At the r2SCAN level, PtSiSb in P213 shows a mass per unit volume of 9.70 g/cc, an E_hull (compound itself excluded from the hull) of 134 meV atom⁻¹, a cohesive energy of 4.68 eV per atom and a density of states at the Fermi level of 0.52 per eV per atom.
At the r2SCAN level, rhombohedral Li₃Sn in R3̄m shows a spectral bandwidth of optical hyperbolicity of 0.00 eV, a C* of 12, a L* of 67, a redness (a*) of 0.00, a b* color value (+ yellow, − blue) of -12 and a lowest plasma energy Ep over electric-field directions of 4.33 eV.
At the r2SCAN+rVV10 level, PdBr2 in Pnnm shows an E_form of -0.37 eV per atom. Experimentally, it has a formation enthalpy of -104 kJ/mol (PdCl2 type).
At the HSE06@PBE level, antifluorite Na2S in Fm-3m shows a theoretical minimum direct band gap of 3.498 eV.
At the LDA level, monoclinic CsTa₃Te₃ in P2₁/m shows a mass per unit volume of 8.71 g/cc and a density of states at the Fermi level of 0.58 per eV per atom.
According to r2SCAN, tetragonal Pt₄Be₃ in P4/mmm has a room-temperature resistivity of 3.4 μΩ-cm.
At the r2SCAN+rVV10 level, monoclinic thallium antimony disulfide (TlSbS₂) in C2/c shows a mass per unit volume of 5.97 g/cc, an E_hull (compound itself excluded from the hull) of 21 meV atom⁻¹ and a cohesive energy of 3.22 eV per atom. Experimentally, TlSbS2 (weissbergite, P-1) has a density of 6.1 g/cm³ (X-ray).
According to r2SCAN, Li2NpSe3 in Cmmm has an atomic volume of 24.7 Å^3/atom.
At the learned potential, on a structure that it relaxed and DFT didn't level, the (101̄2) surface plane of hexagonal TbAuGe in P6₃mc shows a H adsorption energy from a machine-learned potential (structure relaxed with the same potential) of -0.71 eV, an adsorption energy E_ads of CH₃ (structure optimized and energy computed with a machine-learning interatomic potential) of 0.14 eV and a difference in adsorption energies (H minus CH₃) from geometry optimisation with a machine-learned force field of -0.85 eV.
At the r2SCAN level, orthorhombic NaCa₂Cu₃Sb₃ in Pmmn shows an E_form of -0.59 eV per atom.
At the r2SCAN+U level, triclinic NaLiMn₂O₅ in P1̄ (remark: the magnetic order is undecided) shows a magnetic moment per atom of 0.67 μB/atom.
At the AM05 level, cubic TiOs in Pm3̄m (in the unit cell of HfOs) (remark: doubtful) shows a ⟨vF⟩ of 5.132 10⁵ m/s.